First-principles data

We ran rMS-RPBEl on In2Al3As5 in I-4m2 (at 2 GPa) and found that its calculated smallest direct gap is 1.272 eV.

We ran PBEsol on Sr2AlNbO6 in I4/m (-1.2% uniaxial strain along [110]) and found that its calculated smallest direct gap is 3.077 eV.

We ran TASK on MgCdSSe in P3m1 and found that its calculated smallest direct gap is 2.798 eV.

We ran r2SCAN+rVV10 on alpha-SnSe (+2.4% shear, axes [100] and [010]) and found that its calculated smallest direct gap is 1.147 eV. Experimentally, unstrained SnSe (Pnma) has a smallest direct gap of 1.3 eV.